Calculated properties

Compound & Symmetry & Functional & Result \\
\hline
WCr4Ga & F-43m & r²SCAN & energy above the convex hull 292 meV per atom; cohesive energy 3.89 eV atom⁻¹; density of states at the Fermi energy 0.54 per eV per atom; bare Sommerfeld coefficient 7.62 mJ/(mol K²); mass density 10.12 g/cm^3; ΔEf with SOC 0.246 eV atom⁻¹ \\
CaLa₂N & P-3m1 & r²SCAN+rVV10 & energy above the convex hull 39 meV per atom; cohesive energy 4.64 eV atom⁻¹; density of states at the Fermi energy 0.42 per eV per atom; bare Sommerfeld coefficient 3.92 mJ/(mol K²); mass density 4.61 g/cm^3 \\
TaNiRuPt & Pmmm & r²SCAN & energy above the convex hull 12 meV per atom; cohesive energy 6.65 eV atom⁻¹; density of states at the Fermi energy 0.37 per eV per atom; bare Sommerfeld coefficient 3.48 mJ/(mol K²); mass density 15.8 g/cm^3; ΔEf with SOC -0.509 eV atom⁻¹ \\
CoPt6Ge & Fmmm & r²SCAN & energy above the convex hull 112 meV per atom; cohesive energy 5.46 eV atom⁻¹; density of states at the Fermi energy 0.67 per eV per atom; bare Sommerfeld coefficient 12.56 mJ/(mol K²); mass density 18.21 g/cm^3; ΔEf with SOC -0.096 eV atom⁻¹ \\
Y₃Ru & Pnma & r²SCAN & energy above the convex hull 0.0 meV per atom; cohesive energy 4.96 eV atom⁻¹; density of states at the Fermi energy 0.65 per eV per atom; bare Sommerfeld coefficient 6.16 mJ/(mol K²); mass density 5.69 g/cm^3 \\
HfNiRh₂ & P4/mmm & r²SCAN & energy above the convex hull 2 meV per atom; cohesive energy 6.17 eV atom⁻¹; density of states at the Fermi energy 0.76 per eV per atom; bare Sommerfeld coefficient 7.16 mJ/(mol K²); mass density 12.82 g/cm^3; ΔEf with SOC -0.693 eV atom⁻¹ \\
LiBa₂NpS₆ & C2/m & r²SCAN+rVV10 & energy above the convex hull 145 meV per atom; cohesive energy 4.64 eV atom⁻¹; density of states at the Fermi energy 0.43 per eV per atom; bare Sommerfeld coefficient 10.2 mJ/(mol K²); mass density 4.85 g/cm^3; ΔEf with SOC -1.710 eV atom⁻¹ \\
Cu₂Ag₄Au₅ & Pbam & r²SCAN & energy above the convex hull 22 meV per atom; cohesive energy 3.36 eV atom⁻¹; density of states at the Fermi energy 0.25 per eV per atom; bare Sommerfeld coefficient 6.5 mJ/(mol K²); mass density 14.12 g/cm^3; ΔEf with SOC -0.050 eV atom⁻¹ \\